formula, space group, system, method, remark, result, observed
C20H26N10O14, P-1, -, r²SCAN+rVV10, -, volume 8.6 Å³/atom, -
La6In2NO, Fm-3m, -, PET-OMAD-S (machine-learned potential), -, shear modulus (Hill average) 27.42 GPa; Young's modulus (Hill average) 72.07 GPa; elastic constant C11 116.4 GPa; elastic constant C12 38.78 GPa; elastic constant C44 21.67 GPa; Poisson's ratio (Hill average) 0.314, -
AgPd2S3, P-3m1, -, DFT (r2SCAN), -, mean Bader basin volume (Ag) 19.3 Å³; mean Bader basin volume (Pd) 15.5 Å³; mean Bader basin volume (S) 20.1 Å³, -
Li4UO5 (lithium uranium oxide), I4/m, -, r²SCAN+U, -, shear modulus 55 GPa; Young's modulus 137 GPa, -
AgAsS2, Cc, -, hybrid DFT (HSE06), -, calculated band gap 2.02 eV, "AgAsS2 (phase not stated): band gap = 2.08 eV (295 K, indirect, polarization perpendicular to crystal axis, indirect absorption edge)"
AgBiSCl2, Cmcm, Bi(Ag) center, r²SCAN with HSE06 band edges, further charges may be stable, emission width at 300 K (hole capture at charge +1) 0.54 eV, -
ZrCo2P2 (zirconium cobalt phosphide), I4/mmm, -, DFT (r2SCAN), -, shear modulus 117 GPa; Young's modulus 295 GPa; Poisson ratio 0.26; density 7.11 g/cm³; hydrostatic bulk modulus 205 GPa; universal anisotropy index 0.06, -
SnSi4C5, I-4, -, DFT (r2SCAN), without LO-TO splitting, highest zone-center phonon frequency 829 cm-1, -
LuZn3As3 (lutetium zinc arsenide), P63/mmc, -, DFT (r2SCAN), -, formation energy -0.63 eV/atom, -
La-Ni-In compound La3Ni2In7, Cmmm, -, DFT (r2SCAN), -, states at the Fermi level 0.57 per eV per atom, -
Fe-Co-Sn compound FeCoSn4, I422, "Va(Co)^{0} center, supercell of 24 atoms", DFT (r2SCAN), -, mean outward shift of the defect site's first shell of neighbours 0.017 Å; largest shift of a host atom 0.124 Å, -
zinc-blende ZnSe, F-43m, Va(Se)-Cl(Se) pair, hybrid DFT (HSE06), the host may rearrange around Cl_Se–v_Se(+1), metastable transition level above valence band (+2/+1) 0.47 eV; metastable transition level below conduction band (+2/+1) 1.94 eV, -